DFT results

When Ni3PtO2(BO3)2 (C2/m) (at 300 K) is calculated with r²SCAN+U, the κL along a in a single 100 nm grain is 5.0 W/m-K, the κL ∥ b (within one 100 nm grain) is 20 W/m-K and the lattice contribution to the thermal conductivity along c within one grain of size 100 nm is 10 W/m-K. We ran r²SCAN+rVV10 on Gd2GeI2 (P-3m1) (at 300 K) and found that its κL along a in a single 100 nm grain is 4.8 W/m-K, its κL ∥ b (within one 100 nm grain) is 4.8 W/m-K and its lattice contribution to the thermal conductivity along c within one grain of size 100 nm is 0.48 W/m-K. When rhombohedral Hf1 Se2 (R3̄m) (300 K) is calculated with r²SCAN+rVV10, the κL along a in a single 100 nm grain is 6.1 W/m-K, the κL ∥ b (within one 100 nm grain) is 6.1 W/m-K and the lattice contribution to the thermal conductivity along c within one grain of size 100 nm is 0.99 W/m-K. We ran r²SCAN+rVV10 on monoclinic P1 Si1 Zn1 (Cm) (300 K) and found that its κL along a in a single 100 nm grain is 10 W/m-K, its κL ∥ b (within one 100 nm grain) is 14 W/m-K and its lattice contribution to the thermal conductivity along c within one grain of size 100 nm is 2.4 W/m-K.